First-principles data

Task: estimate the r²SCAN+U result for LiFePO4 (space group Cmcm).
Answer: computed E_g 3.51 eV

Q: What does DFT-HSE06 give for orthorhombic bixbyite dimanganese trioxide?
A: The computed E_g is 1.55 eV.
Experiment gives Mn2O3 (ζ, perovskite, P-1) a band gap of 0.45 eV (direct).

Q: What does DFT-HSE06 give for NaVTcS3 (space group P-1)?
A: The computed E_g is 0.90 eV.

Q: What does DFT-HSE06 give for Ba3Cu2As4 (space group #12)?
A: The computed E_g is 0.00 eV.

Q: What does DFT-HSE06 give for Ba4ZnO5 (space group #79)?
A: The computed E_g is 3.78 eV.

Task: estimate the DFT-r2SCAN result for ScGaN2 (space group #166).
Answer: computed E_g 1.85 eV

Task: estimate the r²SCANh result for Sc2AlGaN4 (space group #6) (1 + 1 superlattice).
Answer: computed E_g 3.89 eV

Q: What does DFT-r2SCAN give for Na2Pb(BO3)2 (space group #148)?
A: The computed E_g is 2.15 eV.